| Formula | Symmetry | Case | Theory | Result |
|---|---|---|---|---|
| rhombohedral silver tantalum tungsten oxide AgTaWO$_6$ | R3, #146 | - | DFT-r2SCAN | energy above hull 26 meV/atom; cohesive energy 6.23 eV/atom; density 8.14 g/cm³; formation energy with spin-orbit coupling -2.239 eV/atom |
| tetragonal Ti-Mo-Cu compound Ti$_2$MoCu | P4/mmm, #123 | - | PET-OMat-S (machine-learned potential) | lowest optical phonon at the zone centre (negative if imaginary) 124.8 cm⁻¹ |
| tetragonal Ir-In compound IrIn$_6$ | P4/mmm, #123 | (110)-plane biaxial strain: +3%, cell clamped out of plane | OFR2 | density of states within about 0.2 eV of the Fermi level 0.503 states/eV per atom |
| thallium cerium silver telluride Tl₂CeAg₂Te₄ | C2/m | - | r²SCAN+rVV10 | elastic constant (C46) 4.9 GPa |